According to r²SCAN, CuGe3La2 [No. 187] has a real dielectric function ε_1(633 nm) of -0.97 and an ε_2 at 633 nm of 25.